{"formula": "Co2HfIn", "sg": "Fm-3m", "xc": "DFT-r2SCAN", "total spin moment per formula unit [μB]": 0.00}
{"formula": "LiTaF6", "sg": "R-3", "xc": "DFT-r2SCAN", "magnetic moment [μB per formula unit]": 0.00}
{"formula": "Rb2Hg3Se4", "sg": "Cm", "xc": "r²SCAN+rVV10", "total spin moment [μB per formula unit]": 0.00}
{"formula": "Co3RuB4", "sg": "Pm", "xc": "DFT-r2SCAN", "magnetic moment [μB/formula unit]": 0.00}
{"formula": "Tl3ScCl6", "sg": "P21/c", "xc": "r²SCAN+rVV10", "net moment [μB/formula unit]": 0.00}
{"formula": "Sr3Zn3As4", "sg": "I-43d", "xc": "r²SCAN+rVV10", "total magnetic moment [μB per formula unit]": 0.00}
{"formula": "Pb2HfVO6", "sg": "P4mm", "xc": "DFT-r2SCAN", "total spin moment per formula unit [μB]": 0.00}
{"formula": "BaFe2PBi", "sg": "I4mm", "xc": "DFT-PBEsol", "total spin moment per formula unit [μB]": 0.29}
{"formula": "alpha-Sr2VO4", "sg": "I4/mmm", "xc": "r²SCAN+U", "total magnetization [μB per formula unit]": 0.00}
{"formula": "antiperovskite Mn3RhN", "xc": "DFT-r2SCAN", "total magnetic moment [μB per formula unit]": 0.00}
{"formula": "CoSi", "sg": "Pmmn", "xc": "MS2", "remark": "another spin order may be lower", "total spin moment [μB/formula unit]": 0.62}
{"formula": "GdFeNi4", "sg": "P-6m2", "xc": "DFT-r2SCAN", "magnetic moment [μB/formula unit]": 2.7}
{"formula": "Ba4MgSn3O12", "sg": "Im-3m", "xc": "DFT-r2SCAN", "magnetic moment per formula unit [μB]": 2.0}
{"formula": "NiAs-type TiS", "xc": "DFT-r2SCAN", "magnetic moment [μB/formula unit]": 0.00}
{"formula": "Gd4Ir7Ga6", "sg": "Im-3m", "xc": "PBE+U", "remark": "another spin order may be lower", "total magnetic moment [μB/formula unit]": 28.41}
{"formula": "PaGeMoO6", "sg": "P-31c", "xc": "r²SCAN+U", "total magnetization [μB per formula unit]": 0.00}